First-principles data

With DFT (r2SCAN), we obtain for BeHg<sub>4</sub>S<sub>5</sub> (space group I-4, #82) a unit cell volume of 461.0 Å³ and a number of atoms in the cell of 20.

With MS-B86bl, we obtain for tin carbide (space group P-4m2, #115) a unit cell volume (Z = 4) of 141.0 Å³.